Computed values

Formula  Space group  expt.  Theory  Result
CuLaAsP  Imm2  -  DFT-r2SCAN  number of electrons in occupied 5d states per La atom 2.1; number of electrons in occupied 4f states per La atom 0.2; occupied La 4f band center relative to the Fermi level -1.93 eV; number of electrons in occupied 3d states per Cu atom 9.6; occupied Cu 3d band center relative to the Fermi level -3.80 eV; number of electrons in occupied 4s states per As atom 1.6
SnTe  Pnma  SnTe (cubic, Fm-3m): bulk modulus = 43.5 GPa (300 K)  r2SCAN+rVV10  incompressibility 26 GPa